Calculated properties

Formula & Space group & Method & Remark & Result \\
\hline
GdB$_{2}$ & P6/mmm, No. 191 & r²SCAN & - & unit-cell volume 37.32 Å³; number of formula units Z 1 \\
PtSnHfS$_{6}$ & P312, No. 149 & rev-vdW-DF2 & - & unit-cell volume (Z = 1) 198.2 Å³ \\
L12 Ir$_{3}$U & - & LDA+SOC & - & unit-cell volume 63.24 Å³; number of formula units Z 1 \\
UPSe & P4/nmm, No. 129 & SevenNet-l3i5 (machine-learned potential) & - & unit-cell volume 124.9 Å³; number of formula units Z 2; volume per atom 20.81 Å³ \\
NbFeLi$_{3}$O$_{5}$ & C2/c, No. 15 & r2SCAN+U & - & unit-cell volume (40 atoms) 371.6 Å³ \\
RhNi$_{3}$Fe & Cmcm, No. 63 & r²SCAN & - & unit-cell volume 233.6 Å³; number of formula units Z 4 \\
TiNb5Ga2C2 & Amm2 & r²SCAN & - & unit-cell volume (Z = 2) 294.6 Å³ \\
V$_{8}$Ti & P$\bar{3}$m1, No. 164 & GGA-PBEsol & - & unit-cell volume 119.8 Å³; number of formula units Z 1; volume per atom 13.31 Å³ \\
V$_{2}$Tl$_{3}$RbO$_{7}$ & P$\bar{3}$m1, No. 164 & r²SCAN & - & unit-cell volume (26 atoms) 481.8 Å³ \\
BiPtSb & P2$_{1}$3, No. 198 & GGA-PBEsol & - & unit-cell volume 286.6 Å³; number of formula units Z 4 \\
AgGa & Pm-3m & LAK & - & unit-cell volume (Z = 1) 38.12 Å³; volume per atom 19.06 Å³ \\
MgNi$_{2}$IrB & P4/mmm, No. 123 & HSE06 & - & unit-cell volume (Z = 1) 59.98 Å³; volume per atom 12.00 Å³ \\
AlSc$_{3}$Ba$_{6}$O$_{12}$ & Amm2, No. 38 & SevenNet-0 (machine-learned potential) & - & unit-cell volume 736.1 Å³; number of atoms in the cell 44 \\
SnAl$_{2}$Te & I$\bar{4}$2d, No. 122 & r2SCAN+rVV10 & - & unit-cell volume 480.2 Å³; number of formula units Z 4 \\
Ag$_{2}$AuIrLu$_{4}$ & R$\bar{3}$m, No. 166 & MACE-MPA-0 (machine-learned potential) & - & unit-cell volume (hexagonal axes) 511.3 Å³; number of formula units Z 3 \\
Zr4NiCu & I422 & MACE-MPA-0 (machine-learned potential) & - & unit-cell volume 228.2 Å³; number of atoms in the cell 12 \\
Mg$_{3}$Y$_{2}$Si$_{2}$ & C2/m, No. 12 & PET-OMat-S (machine-learned potential) & - & unit-cell volume (Z = 2) 308.1 Å³ \\
Ga$_{2}$P$_{2}$Se$_{3}$Te$_{3}$ & P2/m, No. 10 & LDA & - & unit-cell volume 225.8 Å³; number of formula units Z 1 \\
VCu$_{3}$S$_{3}$ & P2, No. 3 & r2SCAN+rVV10 & - & unit-cell volume 952.0 Å³; number of formula units Z 8 \\
Eu$_{2}$Si & Pnma, No. 62 & r²SCAN & - & unit-cell volume 350.3 Å³; number of formula units Z 4 \\
MoVO$_{5}$ & P4/n, No. 85 & BLYP & - & unit-cell volume 229.5 Å³; number of formula units Z 2 \\
AlGaInSb$_{3}$ & P3m1, No. 156 & revTPSS & - & unit-cell volume (Z = 1) 186.3 Å³ \\
AgPdLu$_{2}$ & P4/mmm, No. 123 & GGA-PBEsol & - & unit-cell volume (Z = 1) 82.01 Å³ \\
Al$_{2}$Ni$_{3}$Ti & P$\bar{3}$m1, No. 164 & GGA-PBEsol & - & unit-cell volume (12 atoms) 146.0 Å³; volume per atom 12.17 Å³ \\
fcc Al & - & WC & - & unit-cell volume (4 atoms) 64.46 Å³ \\
InZnBa$_{2}$ & P4/mmm, No. 123 & WC & - & unit-cell volume 137.7 Å³; number of atoms in the cell 4; volume per atom 34.43 Å³ \\
LuCsSeTe & Pmm2, No. 25 & PET-MAD-S 1.6 (machine-learned potential) & - & unit-cell volume (Z = 1) 183.7 Å³ \\
ZnCd2In3P3Se3 & Cm & WC & - & unit-cell volume 627.2 Å³; number of atoms in the cell 24; volume per atom 26.13 Å³ \\
BeZn$_{3}$S$_{4}$ & P$\bar{4}$3m, No. 215 & r²SCAN & - & unit-cell volume (Z = 1) 145.4 Å³ \\
Fe$_{4}$Bi$_{3}$LaO$_{12}$ & Pm, No. 6 & r2SCAN+U & - & unit-cell volume 270.4 Å³; number of formula units Z 1; volume per atom 13.52 Å³ \\
PdMn & P4/mmm, No. 123 & r²SCAN & not the ground state & unit-cell volume 30.11 Å³; number of formula units Z 1; volume per atom 15.05 Å³ \\
Hf2TiVN4 & Cmmm & GGA-PBEsol & - & unit-cell volume 165.0 Å³; number of formula units Z 2 \\